GeSi6C (space group P3m1), +1% biaxial strain in the (0001) plane
functional: GFN1-xTB (tight binding)
lowest optical-branch frequency at the BZ center (negative for an imaginary mode): 17.93 cm⁻¹

Ag2TeI4 (space group I4/m), +1.6% biaxial strain in the (100) plane, other dimensions held
functional: HSE06
lowest optical-branch frequency at the BZ center (negative for an imaginary mode): 29.89 cm⁻¹

SrCa2Ga intermetallic (space group P4/mmm)
functional: PET-OMat-S (machine-learned potential)
lowest optical-branch frequency at the BZ center (negative for an imaginary mode): 55.07 cm⁻¹

tungsten ruthenium nitride WRu3N4 (space group Cmm2)
functional: PBEsol
lowest optical-branch frequency at the BZ center (negative for an imaginary mode): -97.44 cm⁻¹